First-principles data

Q: What does r²SCAN give for Au2GeSb [R-3m]?
A: The energy above the convex hull is 105 meV atom⁻¹, the atomisation energy per atom is 3.25 eV atom⁻¹, the density of states at the Fermi level is 0.40 per eV per atom, the unenhanced Sommerfeld coefficient γ is 3.80 mJ/(mol K²), the mass density is 11.57 g cm⁻³ and the formation energy per atom including spin-orbit coupling is 0.067 eV atom⁻¹.

Q: What does r²SCAN give for NiNb₂Si₂ [Immm, orthorhombic]?
A: The energy above the convex hull is 0.0 meV atom⁻¹, the atomisation energy per atom is 6.14 eV atom⁻¹, the density of states at the Fermi level is 0.24 per eV per atom, the unenhanced Sommerfeld coefficient γ is 2.85 mJ/(mol K²) and the mass density is 7.07 g cm⁻³.

Task: estimate the PBEsol+DMFT result for hexagonal NiCoP [P6̄2m, hexagonal].
Answer: Sommerfeld coefficient 6.816 mJ/(mol K²)

Task: estimate the r²SCAN+rVV10 result for Zn₂HgMgSe₄ [I4̄2m, tetragonal].
Answer: mean atomic volume Vat (T = 300 K) 24.97 Å3/atom, crystal density (300 K) 5.58 g cm⁻³, bulk modulus K0 in the static approximation 59 GPa, volumetric elastic modulus at 0 K 58 GPa, volumetric elastic modulus at room temperature 58 GPa and isobaric heat capacity at room temperature 189.6 J/(mol K)

Q: What does r²SCAN give for Sc₈C₃ON₃ [R3̄m, rhombohedral]?
A: The energy above the convex hull is 105 meV atom⁻¹, the atomisation energy per atom is 6.37 eV atom⁻¹, the density of states at the Fermi level is 0.45 per eV per atom, the unenhanced Sommerfeld coefficient γ is 15.9 mJ/(mol K²) and the mass density is 3.95 g cm⁻³.

Q: What does r²SCAN+U give for Ni₃Nd₄O₁₀ [P2₁/c, monoclinic]?
A: The energy above the convex hull is 3 meV atom⁻¹, the density of states at the Fermi level is 0.12 per eV per atom, the unenhanced Sommerfeld coefficient γ is 4.8 mJ/(mol K²), the mass density is 7.48 g cm⁻³ and the net non-4f magnetic moment is 4 μB per formula unit.

Task: estimate the PBEsol, quasi-harmonic to first order, at constant pressure, with the electrons' part, if any result for Sc3BiAs [Pnma].
Answer: heat capacity at constant pressure at 300 K by PBEsol 123.5 J/(mol K)

Q: What does r²SCAN+rVV10 give for La₄Sr₃Te₈ [C2/m, monoclinic]?
A: The energy above the convex hull is 44 meV atom⁻¹, the atomisation energy per atom is 4.74 eV atom⁻¹, the density of states at the Fermi level is 0.34 per eV per atom, the unenhanced Sommerfeld coefficient γ is 12.0 mJ/(mol K²), the mass density is 5.50 g cm⁻³ and the formation energy per atom including spin-orbit coupling is -1.884 eV atom⁻¹.

Task: estimate the PBEsol+DMFT result for the (110) surface of LiZrRhPb [F-43m] (6.9 Å film).
Answer: Sommerfeld coefficient 5.160 mJ/(mol K²)

Q: What does r²SCAN+rVV10 give for Ga₅AgSe₈ [P4̄2m, tetragonal]?
A: The isochoric molar heat capacity at 50 K is 122 J/(mol K), the isochoric molar heat capacity at 100 K is 231 J/(mol K), the isochoric molar heat capacity at 200 K is 309 J/(mol K), the isochoric molar heat capacity at 298 K is 330 J/(mol K), the isochoric molar heat capacity at 600 K is 344 J/(mol K) and the isochoric molar heat capacity at 1000 K is 347 J/(mol K).

Task: estimate the r²SCAN result for Ni₁₄MoW [P4/mmm, tetragonal].
Answer: energy above the convex hull 43 meV atom⁻¹, atomisation energy per atom 4.91 eV atom⁻¹, density of states at the Fermi level 0.85 per eV per atom, unenhanced Sommerfeld coefficient γ 32.0 mJ/(mol K²), mass density 10.35 g cm⁻³ and formation energy per atom including spin-orbit coupling 0.011 eV atom⁻¹

Task: estimate the r²SCAN, harmonic result for NiCo₃ [P6₃/mmc, hexagonal].
Answer: first phonon band gap edge ratio from r2SCAN (upper/lower, 1 when there is no gap) 1, DFT-r2SCAN zero point energy 40.2 meV atom⁻¹ and vibrational entropy S_vib at 298 K (r2SCAN) 104.0 J/(mol K)

Task: estimate the r²SCAN+rVV10 result for WOBr4 [I4].
Answer: phonon entropy at 50 K 41.4 J/(mol K), phonon entropy at 100 K 96.0 J/(mol K), phonon entropy at 200 K 174.0 J/(mol K), phonon entropy at 298 K 226.2 J/(mol K), phonon entropy at 600 K 325.2 J/(mol K) and phonon entropy at 1000 K 400.2 J/(mol K)

Q: What does r²SCAN, quasi-harmonic to first order, at constant pressure, with the electrons' part, if any give for GaCoMn [I4mm, tetragonal]?
A: The Cp(300 K) from r2SCAN is 71.4 J/(mol K).

Task: estimate the r²SCAN result for Co₆ErGe₆ [P6/mmm, hexagonal].
Answer: energy above the convex hull 67 meV atom⁻¹, density of states at the Fermi level 0.23 per eV per atom, unenhanced Sommerfeld coefficient γ 7.2 mJ/(mol K²), mass density 9.24 g cm⁻³ and net non-4f magnetic moment 0.00 μB per formula unit

Q: What does PBEsol+DMFT give for CaCo2Si2 [I4/mmm]?
A: The Sommerfeld coefficient is 5.525 mJ/(mol K²).